DFT results

crystal  space group  method  formation energy [eV/atom]
Sc3BC3  P4/mmm, tetragonal  BLYP  -0.8
Pt3Se2  R32, rhombohedral  rev-vdW-DF2  0.0